Calculated properties

[PBEsol+DMFT] BaRhO2 (space group Cmcm): electronic heat capacity coefficient γ = 6.804 mJ/(mol K²)
[PBEsol+DMFT] trigonal Hf2NbS3Te3 (space group P3m1, trigonal): electronic heat capacity coefficient γ = 15.120 mJ/(mol K²)
[PBEsol+DMFT] YTi2BiO6 (space group I4mm): electronic heat capacity coefficient γ = 52.72 mJ/(mol K²)
[PBEsol+DMFT] trigonal CoPt intermetallic (space group P-3m1, trigonal), (10-10) facet, 4.6 Å thick film (remark: doubtful: the cells may differ in a second way, such as a distortion that only some of them made, so their differences needn't come from the stated change): electronic heat capacity coefficient γ = 44.86 mJ/(mol K²)
[PBEsol+DMFT] cubic ruthenium germanide RuGe (space group Pm-3m, cubic): electronic heat capacity coefficient γ = 0.878 mJ/(mol K²)
[PBEsol+DMFT] hexagonal Hf6NiGa2 intermetallic (space group P-62m, hexagonal), under uniaxial strain of -0.5% in the [0001] direction: electronic heat capacity coefficient γ = 23.112 mJ/(mol K²)
[PBEsol+DMFT] hexagonal lanthanum nickel germanide LaNiGe (space group P63/mmc, hexagonal): electronic heat capacity coefficient γ = 10.260 mJ/(mol K²)
[PBEsol+DMFT] hexagonal vanadium nitride V3N (space group P-6m2, hexagonal): electronic heat capacity coefficient γ = 14.404 mJ/(mol K²)
[PBEsol+DMFT] 1T-PdSe2 (space group P-3m1, trigonal): electronic heat capacity coefficient γ = 3.036 mJ/(mol K²)
[PBEsol+DMFT] tetragonal Nb2Pt3 intermetallic (space group I4/mmm, tetragonal): electronic heat capacity coefficient γ = 7.190 mJ/(mol K²)
[PBEsol+DMFT] tetragonal calcium palladium nickel phosphide CaPdNiP2 (space group I-4m2, tetragonal): electronic heat capacity coefficient γ = 5.855 mJ/(mol K²)
[PBEsol+DMFT] orthorhombic VAl intermetallic (space group Cmmm, orthorhombic): electronic heat capacity coefficient γ = 3.700 mJ/(mol K²)
[PBEsol+DMFT] orthorhombic CoPt3Ni2Ti3 intermetallic (space group Imm2, orthorhombic): electronic heat capacity coefficient γ = 32.022 mJ/(mol K²)
[PBEsol+DMFT] tetragonal Ta5Fe intermetallic (space group P4/mmm, tetragonal), -1.2% equibiaxial strain in (100): electronic heat capacity coefficient γ = 15.336 mJ/(mol K²)
[PBEsol+DMFT] Rh7Si (space group Fm-3m): electronic heat capacity coefficient γ = 22.360 mJ/(mol K²)
[PBEsol+DMFT] tetragonal TiZn intermetallic (space group P4/mmm, tetragonal), (101) facet, 4.5 Å thick film: electronic heat capacity coefficient γ = 11.648 mJ/(mol K²)
[PBEsol+DMFT] orthorhombic La2Fe2MnRhSi4 (space group C222, orthorhombic): electronic heat capacity coefficient γ = 28.92 mJ/(mol K²)
[PBEsol+DMFT] tetragonal nickel cobalt sulfide NiCoS2 (space group P-4m2, tetragonal), under uniaxial strain of +1% in the [100] direction: electronic heat capacity coefficient γ = 15.484 mJ/(mol K²)
[PBEsol+DMFT] tetragonal calcium rhodium oxide CaRhO (space group P42/mmc, tetragonal): electronic heat capacity coefficient γ = 12.498 mJ/(mol K²)
[PBEsol+DMFT] tetragonal Pd2Pt2Al intermetallic (space group I4/mmm, tetragonal): electronic heat capacity coefficient γ = 11.830 mJ/(mol K²)
[PBEsol+DMFT] tetragonal strontium iron platinum phosphide SrFePtP2 (space group I-4m2, tetragonal): electronic heat capacity coefficient γ = 14.135 mJ/(mol K²)
[PBEsol+DMFT] trigonal Hf3TiSe5Te3 (space group P3m1, trigonal), P = 4 GPa: electronic heat capacity coefficient γ = 6.20 mJ/(mol K²)
[PBEsol+DMFT] TiAl3Co2Cu4 (space group Amm2): electronic heat capacity coefficient γ = 19.82 mJ/(mol K²)
[PBEsol+DMFT] tetragonal Pt4AgPdPb2 intermetallic (space group I4/mmm, tetragonal): electronic heat capacity coefficient γ = 10.456 mJ/(mol K²)
[PBEsol+DMFT] α-Ti, sheared by +4.5% between the [11-20] and [1-100] axes: electronic heat capacity coefficient γ = 3.203 mJ/(mol K²); vs experimental value: unstrained Ti (P63/mmc): Sommerfeld coefficient 3.38 mJ/(mol K²)
[PBEsol+DMFT] hexagonal dysprosium cobalt boride DyCo3B2 (space group P6/mmm, hexagonal): electronic heat capacity coefficient γ = 8.526 mJ/(mol K²)
[PBEsol+DMFT] orthorhombic Mo2CoRh5 intermetallic (space group Amm2, orthorhombic): electronic heat capacity coefficient γ = 23.592 mJ/(mol K²)
[PBEsol+DMFT] tetragonal NbCo4Ti5 intermetallic (space group P4/mmm, tetragonal), using the NbCo4Al5 cell parameters: electronic heat capacity coefficient γ = 31.77 mJ/(mol K²)
[PBEsol+DMFT] monoclinic copper silver nitride CuAg2N (space group C2/m, monoclinic): electronic heat capacity coefficient γ = 1.712 mJ/(mol K²)
[PBEsol+DMFT] tetragonal ruthenium zinc silicide Ru6ZnSi (space group P4/mmm, tetragonal): electronic heat capacity coefficient γ = 25.976 mJ/(mol K²)
[PBEsol+DMFT] TiVO4 (space group I41md): electronic heat capacity coefficient γ = 38.226 mJ/(mol K²)
[PBEsol+DMFT] ScNiAlN (space group P4/nmm), (100) surface, 8.3 Å film: electronic heat capacity coefficient γ = 5.712 mJ/(mol K²)